Simulation summary

Calculations on trigonal HgCdSeTe [No. 156] with SevenNet-0 (machine-learned potential) yield a unit cell volume of 134.6 Å³ and a number of formula units Z of 1. Calculations on CaFeO(AsO4) [P212121] with HSE06 yield a unit cell volume of 407.4 Å³ and a number of atoms in the cell of 32.